Computed values

the study of doping limits (r²SCAN+rVV10, against HSE06's band edges) run on Ga3Se2S in Cmcm, no. 63 finished: E_pin(p-type) − E_VBM = -0.73 eV
HSE06 run on ordered MgS0.25Se0.75 in Amm2, no. 38, +3.6% (001) biaxial strain, out-of-plane dimension fixed finished: calculated minimum direct band gap = 3.304 eV, hole conductivity effective mass (directional harmonic mean) = 0.660 m_e, strain energy = 21.00 meV per atom, average in-plane normal stress (+ tensile, − compressive) = 3.469 GPa
r2SCAN run on SmCuGa3 in I4mm, no. 107 finished: EFG tensor eigenvalue V_zz for Cu = -0.59 ×10²¹ V/m², η of the EFG at Cu = 0.00, absolute value of eQV_zz/h at the copper nucleus = 3.12 MHz, Cu NQR frequency ν_NQR (highest line) = 1.56 MHz
r2SCAN run on CaLa7Sc8O24 in Pm, no. 6 finished: number of electrons in occupied 2p states per O atom = 4.9, E_F-referenced center of mass of the occupied O 2p partial DOS = -1.43 eV